* Br5CeNd (P21/m): r²SCAN+rVV10 electron density-of-states effective mass 9.2 mₑ, N_C (300 K) 7e+20 cm^-3, separation between the lowest conduction band and the next one of the same spin 0.01 eV, energy offset to the CBM of the other spin channel 0.13 eV, effective mass of holes 6.6 mₑ, valence-band density-of-states effective mass 6.0 mₑ
* BaPuV2O8 (C2/m): r2SCAN meta-GGA electron density-of-states effective mass 20 mₑ, N_C (300 K) 2.2e+21 cm^-3, separation between the lowest conduction band and the next one of the same spin 0.34 eV, energy offset to the CBM of the other spin channel 0.91 eV, effective mass of holes 12 mₑ, valence-band density-of-states effective mass 10 mₑ
* Co2PaOsO8 (Cmmm): r²SCAN+U electron density-of-states effective mass 1.9 mₑ, N_C (300 K) 6.3e+19 cm^-3, separation between the lowest conduction band and the next one of the same spin 0.19 eV, effective mass of holes 1.3 mₑ, valence-band density-of-states effective mass 4.6 mₑ, effective DOS N_v (T = 300 K) 2.5e+20 cm^-3
* B3H2Na3O7 (Pnma): r2SCAN meta-GGA electron density-of-states effective mass 0.58 mₑ, N_C (300 K) 1.1e+19 cm^-3, energy separation between the two lowest conduction bands 0.88 eV, effective mass of holes 10 mₑ, valence-band density-of-states effective mass 14 mₑ, effective DOS N_v (T = 300 K) 1.3e+21 cm^-3